* SnIrSe [No. 61]: derived from HSE06, and from the study of doping limits (r²SCAN, against HSE06's band edges) width of the Fermi-level window between the doping limits 1.63 eV
* CuMg₂AlTe₄ [No. 82]: derived from HSE06, and from the study of doping limits (r²SCAN+rVV10, against HSE06's band edges) width of the Fermi-level window between the doping limits 0.81 eV